r²SCAN+rVV10 run on Ti₆SiC₄ (space group Cmcm, No. 63) finished: work of adhesion to Zn(0001) by r2SCAN+rVV10 = 2.66 J/m², wetting ratio with Zn(0001) by r2SCAN+rVV10 = 2.236